{"compound": "C16H6Cl2N4", "space_group": "P21/c", "method": "r²SCAN+rVV10 shifted to the HSE06 gap", "refractive index n (λ → ∞)": 2.25, "electronic dielectric constant": 5.06, "n(589 nm)": 2.95, "birefringence in the long-wavelength limit": 0.937, "optical anisotropy Δn (589 nm)": 1.820, "direct absorption edge (α = 1 μm⁻¹) [eV]": 2.30}
{"compound": "Mg6Bi3Sb", "space_group": "Cmc21", "method": "r²SCAN+rVV10 shifted to the HSE06 gap", "refractive index n (λ → ∞)": 3.55, "electronic dielectric constant": 12.6, "n(589 nm)": 4.55, "birefringence in the long-wavelength limit": 0.116, "optical anisotropy Δn (589 nm)": 0.181, "direct absorption edge (α = 1 μm⁻¹) [eV]": 1.02}
{"compound": "Li2SrTiS4", "space_group": "I-42m", "method": "r²SCAN shifted to the HSE06 gap", "refractive index n (λ → ∞)": 2.26, "electronic dielectric constant": 5.13, "n(589 nm)": 2.41, "birefringence in the long-wavelength limit": 0.013, "optical anisotropy Δn (589 nm)": 0.009, "Abbe value": 11}
{"compound": "LaInOSe2", "space_group": "Aem2", "method": "r²SCAN shifted to the HSE06 gap", "refractive index n (λ → ∞)": 2.65, "electronic dielectric constant": 7.04, "n(589 nm)": 2.98, "birefringence in the long-wavelength limit": 0.163, "optical anisotropy Δn (589 nm)": 0.156, "direct absorption edge (α = 1 μm⁻¹) [eV]": 2.10}
{"compound": "Ba3Te4O11", "space_group": "P-1", "method": "r²SCAN shifted to the HSE06 gap", "refractive index n (λ → ∞)": 1.93, "electronic dielectric constant": 3.74, "n(589 nm)": 1.98, "birefringence in the long-wavelength limit": 0.104, "optical anisotropy Δn (589 nm)": 0.124, "Abbe value": 26}
{"compound": "Cu2GaBSe4", "space_group": "I-4", "method": "r²SCAN shifted to the HSE06 gap", "refractive index n (λ → ∞)": 2.82, "electronic dielectric constant": 7.94, "n(589 nm)": 3.17, "birefringence in the long-wavelength limit": 0.003, "optical anisotropy Δn (589 nm)": 0.071, "direct absorption edge (α = 1 μm⁻¹) [eV]": 2.23}
{"compound": "C6H9KO8", "space_group": "P21", "method": "r²SCAN+rVV10 shifted to the HSE06 gap", "refractive index n (λ → ∞)": 1.59, "electronic dielectric constant": 2.53, "n(589 nm)": 1.60, "birefringence in the long-wavelength limit": 0.104, "optical anisotropy Δn (589 nm)": 0.110, "Abbe value": 69}
{"compound": "Tl2U3HfO12", "space_group": "R-3m", "method": "r²SCAN shifted to the HSE06 gap with spin–orbit coupling", "refractive index n (λ → ∞)": 2.03, "electronic dielectric constant": 4.10, "n(589 nm)": 2.09, "birefringence in the long-wavelength limit": 0.016, "optical anisotropy Δn (589 nm)": 0.003, "Abbe value": 21}
{"compound": "YBi3Se6", "space_group": "P21/m", "method": "r²SCAN shifted to the HSE06 gap with spin–orbit coupling", "refractive index n (λ → ∞)": 3.74, "electronic dielectric constant": 14.0, "n(589 nm)": 4.35, "birefringence in the long-wavelength limit": 0.176, "optical anisotropy Δn (589 nm)": 0.810, "direct absorption edge (α = 1 μm⁻¹) [eV]": 0.99}
{"compound": "C3H8N4O2S", "space_group": "P21/c", "method": "r²SCAN+rVV10 shifted to the HSE06 gap", "refractive index n (λ → ∞)": 1.72, "electronic dielectric constant": 2.96, "n(589 nm)": 1.76, "birefringence in the long-wavelength limit": 0.270, "optical anisotropy Δn (589 nm)": 0.305, "Abbe value": 25}
{"compound": "SbAs3Se6", "space_group": "P21/m", "method": "r²SCAN+rVV10 shifted to the HSE06 gap", "refractive index n (λ → ∞)": 4.00, "electronic dielectric constant": 16.0, "n(589 nm)": 4.81, "birefringence in the long-wavelength limit": 0.794, "optical anisotropy Δn (589 nm)": 1.377, "direct absorption edge (α = 1 μm⁻¹) [eV]": 1.11}
{"compound": "C26H36B10O8", "space_group": "P-1", "method": "r²SCAN+rVV10 shifted to the HSE06 gap", "refractive index n (λ → ∞)": 1.76, "electronic dielectric constant": 3.09, "n(589 nm)": 1.80, "birefringence in the long-wavelength limit": 0.240, "optical anisotropy Δn (589 nm)": 0.272, "Abbe value": 26}